Simulation summary

compound  space group  method  unit cell volume (Z = 4) [Å³]
FrMnSe2  C2/c  r2SCAN+rVV10  534.6